crystal & space group & case & method & remark & result \\
\hline
B6P & R-3m & S on P's site & r2SCAN with HSE06 band edges & - & emission width at 300 K (hole capture at charge 0) 0.37 eV \\
wurtzite gallium arsenide & P6$_3$mc, #186 & V$_{\mathrm{As}}$ center & r2SCAN with HSE06 band edges & further charges may be stable & emission width at 300 K (electron capture at charge -2) 0.32 eV \\
CaIn2P2 & P63/mmc & P vacancy & r2SCAN with HSE06 band edges & - & emission width at 300 K (electron capture at charge 0) 0.30 eV \\
double perovskite strontium magnesium molybdate & I4/m, #87 & V$_{\mathrm{O}}$ center, site 8h at 0.22 0.29 0 & r2SCAN with HSE06 band edges & further charges may be stable & emission width at 300 K (hole capture at charge +1) 0.63 eV \\
Sr$_3$Al$_3$Ge$_2$SbO$_{14}$ & P321, #150 & Ga$_{\mathrm{Ge}}$ center & r2SCAN with HSE06 band edges & further charges may be stable & emission width at 300 K (electron capture at charge 0) 0.68 eV \\
Ca$_4$Al$_2$Si$_2$O$_{11}$ & C2, #5 & V$_{\mathrm{Al}}$ center & r2SCAN with HSE06 band edges & further charges may be stable & emission width at 300 K (electron capture at charge -2) 0.77 eV \\
Cs$_3$Al$_2$Sb$_3$ & P2$_1$/m, #11 & Sb$_{\mathrm{i}}$ center & r2SCAN+rVV10 with HSE06 band edges & - & emission width at 300 K (hole capture at charge 0) 0.27 eV \\
CaY2S4 & Pnma & Mg on Y's site, site 4c at 0.39 0.25 0.92 & r2SCAN with HSE06 band edges & further charges may be stable & emission width at 300 K (electron capture at charge 0) 0.51 eV \\
Mg$_2$NF & I4$_1$/amd, #141 & Mg$_{\mathrm{i}}$ center & r2SCAN with HSE06 band edges & further charges may be stable & emission width at 300 K (hole capture at charge 0) 0.58 eV \\
Ge$_3$SiO$_8$ & P3$_2$21, #154 & Al$_{\mathrm{Si}}$ center & DD-RSH-CAM & further charges may be stable & emission width at 300 K (electron capture at charge 0) 0.86 eV \\
wurtzite zinc oxide & P6$_3$mc, #186 & Cu$_{\mathrm{Zn}}$ center & HSE06 & - & emission width at 300 K (electron capture at charge +1) 0.53 eV \\
tungstenite (tungsten disulfide) & P6$_3$/mmc, #194 & Cl$_{\mathrm{S}}$ center & r2SCAN+rVV10 with HSE06 band edges & - & emission width at 300 K (hole capture at charge 0) 0.32 eV \\
Sc$_3$GaTe$_6$ & Cmc2$_1$, #36 & V$_{\mathrm{Ga}}$ center & r2SCAN+rVV10 with HSE06 band edges & - & emission width at 300 K (hole capture at charge -2) 0.28 eV \\
Na$_2$Ba$_2$UO$_2$S$_4$ & P$\bar{1}$, #2 & V$_{\mathrm{Na}}$ center & r2SCAN with HSE06 band edges & further charges may be stable & emission width at 300 K (electron capture at charge 0) 0.46 eV \\
chalcopyrite AgGaS2 & I-42d & S vacancy & HSE06 & - & emission width at 300 K (hole capture at charge -1) 0.33 eV \\
K$_2$ZnSb(SH)S$_3$ & P$\bar{1}$, #2 & V$_{\mathrm{Sb}}$ center & r2SCAN with HSE06 band edges & further charges may be stable & emission width at 300 K (hole capture at charge -3) 0.37 eV \\
Mg$_5$CdS$_6$ & C2/m, #12 & N$_{\mathrm{S}}$ center, site 8j at 0.24 0.17 0.25 & r2SCAN with HSE06 band edges & - & emission width at 300 K (electron capture at charge 0) 0.51 eV \\
Rb$_6$InP$_3$S$_{14}$ & C2/c, #15 & V$_{\mathrm{In}}$ center & r2SCAN+rVV10 with HSE06 band edges & - & emission width at 300 K (electron capture at charge 0) 0.55 eV \\
orthorhombic silicon phosphide & - & S$_{\mathrm{P}}$ center, site 4a at 0 0.0 0.64 & r2SCAN+rVV10 with HSE06 band edges & - & emission width at 300 K (hole capture at charge -1) 0.49 eV \\
Mg3WN4 & Pmn21 & Mg vacancy, site 2a at 0 0.16 0 & r2SCAN with HSE06 band edges & - & emission width at 300 K (electron capture at charge -1) 0.45 eV \\
Ba$_2$Ge$_2$Te$_5$ & Pna2$_1$, #33 & Sb$_{\mathrm{Te}}$ center, site 4a at 0.06 0.68 0.95 & r2SCAN+rVV10 with HSE06 band edges & - & emission width at 300 K (electron capture at charge 0) 0.24 eV \\
Zn$_4$Se$_3$S & P$\bar{4}$3m, #215 & Se$_{\mathrm{Zn}}$ center & r2SCAN with HSE06 band edges & further charges may be stable & emission width at 300 K (hole capture at charge -2) 0.42 eV \\
BeGeAs2 & I-42d & As on Ge's site & r2SCAN with HSE06 band edges & - & emission width at 300 K (hole capture at charge 0) 0.20 eV \\
KLi$_2$AsSe$_4$ & I$\bar{4}$2m, #121 & As$_{\mathrm{Li}}$ center & r2SCAN+rVV10 with HSE06 band edges & further charges may be stable & emission width at 300 K (hole capture at charge 0) 0.36 eV \\
rutile titanium dioxide & P4$_2$/mnm, #136 & In$_{\mathrm{Ti}}$ center & DD-RSH-CAM & further charges may be stable & emission width at 300 K (electron capture at charge 0) 0.78 eV \\
KNbS2 & P63/mmc & Br on S's site & r2SCAN with HSE06 band edges & - & emission width at 300 K (hole capture at charge 0) 0.26 eV \\
Al$_7$BN$_8$ & Cm, #8 & Hf$_{\mathrm{Al}}$ center, site 4b at 0.34 0.24 0.17 & HSE06 & - & emission width at 300 K (hole capture at charge 0) 0.73 eV \\
Mg$_4$TeSe$_3$ & R3m, #160 & Tb$_{\mathrm{Mg}}$ center, site 3a at 0 0 0.49 & r2SCAN+rVV10 with HSE06 band edges & further charges may be stable & emission width at 300 K (hole capture at charge 0) 0.50 eV \\
LiSr2(CN2)Br3 & Fd-3m & Li on Sr's site & r2SCAN with HSE06 band edges & further charges may be stable & emission width at 300 K (electron capture at charge 0) 0.57 eV \\
Sr2TbAlSe5 & Cmc21 & Mg on Al's site & r2SCAN+rVV10 with HSE06 band edges & - & emission width at 300 K (electron capture at charge 0) 0.50 eV \\
Sc(TeO$_3$)F & Pnna, #52 & substitutional vanadium on the scandium site, site 4d at 0.07 0.25 0.25 & r2SCAN with HSE06 band edges & - & emission width at 300 K (electron capture at charge +1) 0.75 eV \\
TmAcWO6 & P312 & Mg on Ac's site & r2SCAN with HSE06 band edges & - & emission width at 300 K (electron capture at charge 0) 0.79 eV \\